First-principles data

According to GGA-PBEsol, IrAgGe2 (space group Pmn21) has an atomic volume of 16.5 Å³/atom.
According to r²SCAN, TiVCr (space group Imma, orthorhombic) has an atomic volume of 14.0 Å³/atom.
According to r²SCAN, Sr3RuS6 (space group R-3c) has an atomic volume of 22.6 Å³/atom.
At the HISS level, TiAuZn (space group P4mm, tetragonal) shows an atomic volume of 16.2 Å³/atom.